{"compound": "orthorhombic PbAg2GeS4", "space_group": "Ama2", "method": "r²SCAN", "energy offset between the first and second valence bands [eV]": 0.00}
{"compound": "monoclinic Rb2SiS3", "space_group": "C2/m", "method": "r²SCAN+rVV10", "energy offset between the first and second valence bands [eV]": 0.00}
{"compound": "cubic PtCa8N4", "space_group": "F-43m", "method": "r²SCAN", "energy offset between the first and second valence bands [eV]": 1.10}
{"compound": "Rb2NaAlAs2", "space_group": "Ibam", "method": "r²SCAN+rVV10", "energy offset between the first and second valence bands [eV]": 0.19}
{"compound": "orthorhombic CoYS3", "space_group": "Pnma", "method": "r²SCAN", "energy offset between the first and second valence bands [eV]": 0.17}
{"compound": "orthorhombic AgCs2P", "space_group": "Cmcm", "method": "r²SCAN+rVV10", "energy offset between the first and second valence bands [eV]": 0.51}
{"compound": "orthorhombic Na5CsSb2", "space_group": "Immm", "method": "r²SCAN+rVV10", "energy offset between the first and second valence bands [eV]": 0.00}
{"compound": "cubic NpLaK2O6", "space_group": "Fm-3m", "method": "r²SCAN", "energy offset between the first and second valence bands [eV]": 0.00}